DFT results

Ag₅Au₃S₄ [P1] by DFT-r2SCAN => electrons per atom (filled shells, Ag 4d) 9.8, band centre from the valence band top (filled shells, Ag 4d) -3.51 eV, electrons per atom (filled shells, Au 5d) 9.5, band centre from the valence band top (filled shells, Au 5d) -3.49 eV, electrons per atom (filled shells, S 3p) 4.8, band centre from the valence band top (filled shells, S 3p) -3.29 eV